Calculated properties

weberite (AlMgNa2F7), F vacancy hopping, ion charge: -1, path: the easiest that leads in all three directions; r²SCAN on a learned potential's paths; energy barrier for 3D migration 0.47 eV
HfScN2 (R-3m), diffusion of interstitial N, path: the easiest that leads in all three directions; r²SCAN on a learned potential's paths; energy barrier for 3D migration 1.22 eV
hexagonal VB2, B vacancy hopping, path: the easiest that leads in all three directions; r²SCAN on a learned potential's paths; energy barrier for 3D migration 3.56 eV